DFT results

Task: estimate the r²SCAN result for Ti2VMn5B2 (space group P4/mbm).
Answer: Ti 3d contribution to N(E_F) in states per eV per Ti atom 0.43, V 3d contribution to N(E_F) in states per eV per V atom 0.28, Mn 3d contribution to N(E_F) in states per eV per Mn atom 0.56 and B 2p contribution to N(E_F) in states per eV per B atom 0.076

Task: estimate the r²SCAN+rVV10 with HSE06 band edges result for F on Te's site in Zn5Te4S (space group Imm2) (site 4d at 0 0.3 0.29).
Answer: zero-phonon line for electron capture in charge state 0 1.31 eV, Franck–Condon shift for electron capture at charge 0 0.62 eV, mean phonon energy E_ph for capture of an electron by the 0 charge state 18 meV, lower limit of the Huang-Rhys parameter for electron capture at q = 0 34.1, classical nonradiative multiphonon (NMP) barrier for electron capture in charge state 0 0.19 eV and vertical emission energy for radiative electron capture by the 0 state 0.69 eV

Task: estimate the HSE06 result for a missing N atom paired with H in an interstitial position in cubic boron nitride (space group No. 216) (remark: v_N–H_i can rearrange into a lower defect).
Answer: (+/0) charge transition level above the VBM 3.39 eV and donor ionization energy (+/0) 2.40 eV

Task: estimate the r²SCAN result for orthorhombic Ti2Rh (space group No. 63).
Answer: V/N 15.2 A^3/atom

Q: What does HSE03 give for K4ThSe4 (space group C2/m)?
A: The theoretical min. direct gap is 2.535 eV, the Voigt–Reuss–Hill shear modulus is 9.70 GPa, the polycrystalline Young's modulus (Hill) is 24.84 GPa, the Poisson's ratio (Voigt–Reuss–Hill average) is 0.280, the aggregate compressional wave velocity V_P is 3.025 km s⁻¹ and the speed of sound (shear waves, polycrystal) is 1.673 km s⁻¹.

Q: What does r²SCAN give for tetragonal YCuSi (space group No. 109)?
A: The shear modulus is 57.2 GPa, the Young's modulus E is 145 GPa, the transverse contraction ratio is 0.27, the ρ_calc is 5.33 g/cm³, the K is 103 GPa and the A^U is 0.07.

Q: What does PET-OMat-S (machine-learned potential) give for the (100) facet of tetragonal Pd5Au2Sb (space group No. 139) (4.1 Å slab)?
A: The E_surf is 1.13 J m-2.

Task: estimate the r²SCAN+rVV10 result for Bi4SeS5 (space group P21/m).
Answer: magnetization M 0.00 μB/atom

Task: estimate the r²SCAN result for the (100) facet of tetragonal LiSc4Pt3 (space group No. 139).
Answer: E_vac − E_F 3.58 eV

Task: estimate the r²SCAN+rVV10 shifted to the HSE06 gap result for NaAlPo2 (space group I4/mcm).
Answer: zero-frequency electronic refractive index 2.95, electronic dielectric constant 8.71, real refractive index (589 nm) 3.51, Δn(λ → ∞) 0.276, birefringence at 589 nm 0.288 and direct absorption edge (α = 1 μm⁻¹) 1.96 eV

Q: What does r²SCAN+rVV10 give for monoclinic Bi3Se2S2 (space group No. 12)?
A: The g(E_F) is 0.39 per eV per atom.

Q: What does r²SCAN+rVV10 give for Al34.3Ba10.4B2.4O28.1N24.9 glass (remark: a learned potential made the glass)?
A: The average bond length is 2.176 Å and the formation energy is -2.242 eV/atom.

Task: estimate the r²SCAN result for carlfriesite (CaTe3O8) (600 K).
Answer: median phonon mean free path for heat conduction 13 nm, median phonon group velocity (heat-carrying modes) 2.5 km s⁻¹ and thermal-conductivity-weighted median phonon lifetime 4.5 ps

Q: What does r²SCAN with HSE06 band edges give for a missing Ge atom in monoclinic Cu2CdGeSe2S2 (space group No. 5)?
A: The N_unpaired (q = +2) is 0.00, the N_unpaired (q = +1) is 1, the N_unpaired (q = 0) is 0.00, the N_unpaired (q = -1) is 1, the N_unpaired (q = -2) is 0.00 and the N_unpaired (q = -3) is 1.

Q: What does r²SCAN + SOC give for orthorhombic Fr2CrS2 (space group No. 72)?
A: The orbital magnetic moment of chromium with spins along the a axis is -0.042 Bohr magnetons.

Task: estimate the r²SCAN + SOC result for mobile electrons in shortite Na2Ca2(CO3)3.
Answer: maximum PF/τ at 300 K 3.5 ×10¹⁰ W/(m K² s), maximum PF/τ at 600 K 9.3 ×10¹⁰ W/(m K² s) and maximum PF/τ at 900 K 15 ×10¹⁰ W/(m K² s)

Task: estimate the r²SCAN+rVV10 and r²SCAN result for trigonal Zn3In2S6 (space group No. 156).
Answer: maximum longitudinal piezoelectric coefficient e_33* 0.79 C m⁻², maximum longitudinal piezoelectric strain coefficient 8.2 pC/N, maximum shear piezoelectric response d_shear 7.0 pC/N, absolute value of the hydrostatic piezoelectric charge coefficient 6.4 pC/N, piezoelectric voltage constant g_33 maximized over crystal orientation 64.6 mV m/N and max. coupling kt² 4.6 %

Task: estimate the r²SCAN+U result for monoclinic BaWF5 (space group No. 15).
Answer: effective mass of electrons along the crystallographic c axis 0.45 m_0, electron effective mass m_e* along the b direction 0.65 m_0 and conduction-band effective mass along the bc-plane normal 0.85 m_0

Task: estimate the r²SCAN result for orthorhombic ZnBeS2 (space group No. 26) (remark: signs depend on the cell's orientation).
Answer: r33 (electronic contribution) -1.10 pm/V, r23 (electronic contribution) 0.47 pm/V, r42 (electronic contribution) 0.46 pm/V, r51 (electronic contribution) 0.30 pm/V and r13 (electronic contribution) 0.31 pm/V

Q: What does r²SCAN give for Mn in dilute solid solution in cubic NiCu3 (space group No. 221) (remark: it replaces Cu; with a chemical potential of 0.0 eV for the replaced atom)?
A: The solution energy relative to the elemental solute is -0.49 eV.

Q: What does r²SCAN give for K_i at the SiO2/Si(001) interface (rough interface model) (1.69×10¹⁴ atoms/cm²) (remark: a nearly equal site gives another shift; a lone dopant may differ; an idealized interface; this method failed its lab check)?
A: The segregation energy relative to bulk silicon is -4.77 eV.

Task: estimate the r²SCAN+rVV10 result for luzonite-type In3GaAs4 (space group No. 215) (600 K).
Answer: lattice heat conductivity 7.7 W/mK, k_L (no isotope scattering) 7.7 W/mK, lattice thermal conductivity at a grain size of 100 nm 3.8 W/mK, lattice thermal diffusivity α_L 5.0 mm²/s, C_V per unit volume 1.53 MJ/(m³ K) and C_v-weighted anharmonic phonon linewidth as % of frequency 2.3

Q: What does r²SCAN with HSE06 band edges give for a missing K atom in orthorhombic KSc2F7 (space group No. 65) (remark: further charges may be stable)?
A: The zero-phonon line for electron capture in charge state 0 is 5.80 eV, the Franck–Condon shift for electron capture at charge 0 is 2.63 eV, the mean phonon energy E_ph for capture of an electron by the 0 charge state is 60 meV, the lower limit of the Huang-Rhys parameter for electron capture at q = 0 is 43.9, the classical nonradiative multiphonon (NMP) barrier for electron capture in charge state 0 is 0.96 eV and the vertical emission energy for radiative electron capture by the 0 state is 3.17 eV.

Task: estimate the AM05 result for tetragonal TiV2N (space group No. 129).
Answer: N(E) within ~0.2 eV of E_F 0.768 states/eV per atom

Q: What does r²SCAN give for PuNi3-type YNi3?
A: The imaginary part of the interband dielectric function at 0.5 eV is 87, the imaginary part of the interband dielectric function at 0.75 eV is 66, the imaginary part of the interband dielectric function at 1 eV is 50, the imaginary part of the interband dielectric function at 1.25 eV is 37, the imaginary part of the interband dielectric function at 1.5 eV is 31 and the imaginary part of the interband dielectric function at 2 eV is 23.

Q: What does r²SCAN+rVV10 give for Ba4ZnIn (space group P4/mmm)?
A: The ΔE_f is -0.28 eV/atom.

Task: estimate the r²SCAN result for CaSc4Ni5 (space group P4/mmm).
Answer: bare intraband plasma frequency ħω_p 5.07 eV, lowest unscreened intraband plasma energy over electric-field directions 3.63 eV, lowest bulk plasmon energy 12.81 eV, plasmonic FOM (−Re ε/Im ε) at 633 nm 0.35, solar energy absorption of an opaque layer 39 % and daylight transmittance of a 10 nm film 48 %

Task: estimate the r²SCAN+rVV10 result for a TiN (001) coating on W5Si3 (101).
Answer: work of separation 2.40 J m-2, W_ad (capped at 2γ_metal) 2.40 J m-2, equilibrium wetting angle θ_eq 70 deg and separation between the metal and substrate slabs 1.86 Å

Task: estimate the r²SCAN result for monoclinic Mg2Au2Al3 (space group No. 12).
Answer: imaginary part of the interband dielectric function at 3 eV 16 and imaginary part of the interband dielectric function at 5 eV 3.4

Task: estimate the r²SCAN result for rhombohedral La2FeZnO6 (space group No. 148).
Answer: ΔE_f -2.72 eV/atom

Q: What does r²SCAN+rVV10 with HSE06 band edges give for P42/mnm SnO2(100) on Pnma CaSnO3(001)?
A: The ΔE_v (SnO2 relative to CaSnO3) is 0.44 eV and the ΔE_c (SnO2 relative to CaSnO3) is -0.91 eV.

Q: What does r²SCAN give for tetragonal Zr3Ga (space group No. 139)?
A: The bare intraband plasma frequency ħω_p is 3.85 eV, the lowest unscreened intraband plasma energy over electric-field directions is 2.63 eV, the lowest bulk plasmon energy is 16.27 eV, the solar energy absorption of an opaque layer is 39 %, the daylight transmittance of a 10 nm film is 20 % and the bandwidth of hyperbolic dispersion is 0.00 eV.